Computed values

When free carriers (electrons) in CdAsP (space group I212121, #24) is calculated with HSE06 + spin-orbit coupling, the peak relaxation-time-normalized power factor at 300 K with S at least 100 μV K⁻¹ in absolute value is 4.7 ×10¹⁰ W/(m K² s).